Computed values

AFQMC on cohesion (with the RPA's size correction) run on CsLi2Sb [Pmmn] finished: atomisation energy per atom calculated with AFQMC = 2.42 eV/atom, relative correlation contribution to the cohesive energy = 45 %
AFQMC on cohesion (with the RPA's size correction) run on α-GeTe [R3m] finished: atomisation energy per atom calculated with AFQMC = 3.215 eV/atom, relative correlation contribution to the cohesive energy = 67 % [lab value: cohesive energy 589 kJ/mol (heats of formation)]